First-principles data

* LaCuZn3 (Cmcm, no. 63): r²SCAN+rVV10 conventional cell volume (20 atoms) 369.4 Å³, volume per atom 18.47 Å³
* Fe2CoPdB2 (Cm, no. 8): PBEsol conventional cell volume 113.6 Å³, number of formula units Z 2
* KSrSb (P4/nmm): PET-OMAD-S+D3(BJ) (machine-learned potential) conventional cell volume (6 atoms) 238.4 Å³, volume per atom 39.73 Å³
* ZrCoGe (P4/nmm, no. 129): PET-OMat-S (machine-learned potential) conventional cell volume (Z = 2) 95.19 Å³, volume per atom 15.86 Å³
* Hf2Sn (I4/mmm, no. 139): PBEsol conventional cell volume 126.9 Å³, number of formula units Z 2
* ordered In0.75Ga0.25As (Pm, no. 6): MACE-MPA-0+D3(BJ) (machine-learned potential) conventional cell volume 218.6 Å³, number of atoms in the cell 8
* Ir10NiPt (I4/mmm, no. 139): HSE12s conventional cell volume (Z = 2) 329.1 Å³
* B2 LaCd: r²SCAN conventional cell volume (Z = 1) 60.74 Å³
* pyrochlore Sn2Ta2O7: revPBE+D3 conventional cell volume 1213 Å³, number of formula units Z 8
* LiFeSe2 (P3m1, no. 156): r²SCANh conventional cell volume (Z = 1) 93.24 Å³
* TaNbC (P3m1): PBEsol conventional cell volume (Z = 1) 41.10 Å³, volume per atom 13.70 Å³
* ScAgS2 (P3m1, no. 156): SCAN+rVV10 conventional cell volume (Z = 1) 82.29 Å³
* Ta4Al3 (P6/mmm, no. 191): TM conventional cell volume 114.9 Å³, number of formula units Z 1
* Al2C (P-3m1, no. 164): HSE06 conventional cell volume 36.83 Å³, number of atoms in the cell 3
* TiTa5Pt2 (P-4m2, no. 115): HSE12s conventional cell volume (Z = 1) 135.1 Å³
* CsLaS2 (R-3m, no. 166): PET-OMAD-S (machine-learned potential) conventional cell volume (hexagonal axes) 377.1 Å³, number of atoms in the cell 12